Calculated properties

- Li2EuGeO2S2 in C2, monoclinic: DFT (r2SCAN) energy above hull 78 meV/atom, cohesive energy 4.47 eV/atom, density 4.19 g/cm³
- W3MoTe2Se4S2 in P3m1, trigonal: r²SCAN+rVV10 field gradient Vzz (Mo) -7.36 ×10²¹ V/m², field gradient's asymmetry (Mo) 0.00, quadrupole coupling size (Mo) 3.92 MHz, highest NQR line (Mo) 1.17 MHz
- LiBaSbSe3 in Pbam, orthorhombic: r²SCAN+rVV10 hole mass (along b) 1.2 m_e, hole mass (along a) 1.9 m_e, hole mass (along c) 36 m_e
- Ni2CuSn in Pmmn: DFT (r2SCAN) width of hyperbolic range 0.00 eV, mean interband ε2 from 800 to 2500 nm 16
- LaCoIn in C2/m: DFT (r2SCAN) mean spins with what they induce (Co) 0.51 μB
- Nb3B2 in P4/mbm, tetragonal, T = 600 K: DFT (r2SCAN) (remark: metallic, and in good metals electrons carry most of the heat; by r2SCAN, their part is 83 W/(m K) at 300 K; the lattice part leaves out scattering by electrons, so may be too high) lattice thermal conductivity 62 W/(m K), isotopically pure lattice thermal conductivity 62 W/(m K), lattice thermal conductivity in 100 nm grains 30 W/(m K), lattice thermal diffusivity 20 mm²/s, isochoric heat capacity 3.05 MJ/(m³ K), heat capacity weighted anharmonic linewidth percent of frequency 0.63
- Mg3Fe3(PO4)4 in P1: r²SCAN+U electron mass (at 4° from [1−1−1]) 25 m_e, electron mass (at 8° from [01−1]) 26 m_e, electron mass (at 24° from the normal to the bc plane) 29 m_e
- P21/c SrNb2O6(010) on I-42d CuGaS2(110): r²SCAN+rVV10 with HSE06 band edges valence offset (film less substrate) -2.87 eV, conduction offset (film less substrate) -0.546 eV
- Ca2ZnSi2O7 in P-421m, tetragonal: DFT (r2SCAN) largest longitudinal e 0.07 C/m², largest longitudinal d 1.7 pC/N, largest shear d 5.4 pC/N, size of hydrostatic d 0.0 pC/N, largest longitudinal g 18.3 mV m/N, largest thickness coupling k2 0.0 %
- amorphous In13Te87: r²SCAN with HSE06's shift refractive index at 1550 nm 4.685
- YCo3O6 in C2/m, electrons: HSE06 + spin-orbit coupling Seebeck coefficient at 900 K (doping 1e+18 per cm³) -827 μV/K, Seebeck coefficient at 900 K (doping 1e+19 per cm³) -629 μV/K, Seebeck coefficient at 900 K (doping 1e+20 per cm³) -431 μV/K, Seebeck coefficient at 900 K (doping 1e+21 per cm³) -238 μV/K
- vanadium phosphide in Pnma, orthorhombic: DFT (r2SCAN) unscreened plasma energy of free electrons 1.96 eV, least unscreened plasma energy over polarisations 1.67 eV, lowest plasmon 21.33 eV, sunlight absorbed by an opaque piece 47 %, daylight through a 10 nm film 28 %, width of hyperbolic range 0.00 eV
- NbW3 in Fm-3m, cubic: DFT (r2SCAN) energy of formation -0.1 eV/atom
- rutile TiO2 in P42/mnm, Mg on Ti's site next to a vacancy of O: hybrid DFT (HSE06) (remark: sensitive to the host's soft mode; the host may rearrange around Mg_Ti–v_O(+2)) binding energy (positive if they attract) (Mg_Ti(0) + v_O(+2) → Mg_Ti–v_O(+2)) 0.63 eV
- BaLaAgTe3 in P21/m: r²SCAN+rVV10 shifted to the HSE06 gap calculated onset above band gap 0.81 eV, onset of direct absorption at 10 per μm 2.74 eV, direct absorption at 589 nm 0.89 per μm, efficiency of an ideal solar cell 0.5 μm thick by direct absorption 14.2 %
- germanium(IV) sulfate in C2/c, monoclinic: r²SCAN+rVV10 elastic constant (C11) 58.6 GPa, elastic constant (C12) 11.1 GPa, elastic constant (C13) 27.3 GPa, elastic constant (C22) 21.1 GPa, elastic constant (C23) 4.7 GPa, elastic constant (C33) 74.1 GPa
- AgZn(SeO4)2 in C2/m, monoclinic: hybrid DFT (HSE06) sizes of the largest moments within atomic spheres (Ag) 0.55 μB, sizes of the largest moments within atomic spheres (O) 0.10 μB
- BaCa2ZnO4 in Cmmm, orthorhombic: DFT (LDA) (remark: doubtful: the cell and its end members may not have kept one structure) energy of mixing from Ca3ZnO4 and Ba3ZnO4 in the Cmmm structure 42.82 meV/atom
- GaCl2I in P-1, triclinic, pressurized to 0.5 GPa: HSE06+D3 lowest optical phonon at the zone centre (negative if imaginary) 36.31 cm⁻¹
- FrNO2 in P3121, trigonal: DFT (r2SCAN) distance to the next valence band 0.07 eV
- uranium trisilicide(110) surface in Pm-3m, cubic: DFT (r2SCAN) surface energy 1.5 J/m2
- ErFe2Si2 in I4/mmm, tetragonal: MS-B86bl (remark: doubtful) density of states within about 0.2 eV of the Fermi level 1.454 states/eV per atom
- AgPd2AuO4 in P2/m, monoclinic: DFT (r2SCAN) bulk over shear modulus 3.68, longitudinal sound speed 4.64 km/s, transverse sound speed 2.07 km/s, mean sound speed 2.34 km/s, Debye temperature 295 K, minimum lattice thermal conductivity 0.88 W/(m K)
- LiZrNiGa in F-43m, cubic: DFT (r2SCAN) vibrational free energy (50 K) 44 meV/atom, vibrational free energy (100 K) 42 meV/atom, vibrational free energy (200 K) 28 meV/atom, vibrational free energy (298 K) 6 meV/atom, vibrational free energy (600 K) -105 meV/atom, vibrational free energy (1000 K) -309 meV/atom
- Ti2CdC MAX phase: DFT (r2SCAN) resistivity times mean free path 14.5 10⁻¹⁶ Ω m², resistivity times mean free path, along the best axis 10.4 10⁻¹⁶ Ω m², resistivity times mean free path, along the worst axis 68.4 10⁻¹⁶ Ω m², spin polarisation of the current, negative for the minority spin 0.00 %
- VRuNi in P-6m2, hexagonal: HISS elastic constant C13 157.3 GPa, elastic constant C33 583.6 GPa, elastic constant C44 45.16 GPa, Poisson's ratio (Hill average) 0.345, longitudinal speed of sound in a polycrystal 6.476 km/s, transverse speed of sound in a polycrystal 3.147 km/s
- Cd2PtBr8 in C2/m: r²SCAN+rVV10 energy of formation -0.7 eV/atom
- barium zirconium selenide in Pnma, orthorhombic: r²SCAN+rVV10 bulk over shear modulus 1.76, longitudinal sound speed 3.95 km/s, transverse sound speed 2.25 km/s, mean sound speed 2.50 km/s, Debye temperature 247 K, minimum lattice thermal conductivity 0.52 W/(m K)
- Nb3VC2As2 in P3m1: DFT (r2SCAN) mean Bader basin volume (Nb) 12.4 Å³, mean Bader basin volume (V) 9.0 Å³, mean Bader basin volume (C) 11.8 Å³, mean Bader basin volume (As) 20.0 Å³
- VCu4Zn5 in P4/mmm: DFT (r2SCAN) elastic constant (C11) 200 GPa, elastic constant (C12) 68.1 GPa, elastic constant (C13) 122 GPa, elastic constant (C33) 152 GPa, elastic constant (C44) 99.9 GPa, elastic constant (C66) 36.2 GPa
- Ba2In6Sn3 in P-62m, hexagonal: DFT (r2SCAN) resistivity times mean free path along worst axis 28.3 ×10⁻¹⁶ Ω m²
- Hf3Ta2NbN6 in P3m1: DFT (r2SCAN) density of states within about 0.4 eV of the Fermi level 0.275 states/eV per atom